Calculated properties

crystal, space group, method, magnetic moment per formula unit [μB]
AgZn2InTe4, #82, r²SCAN+rVV10, 0.00
vanadium(IV) oxide(B), #12, LDA, 1.00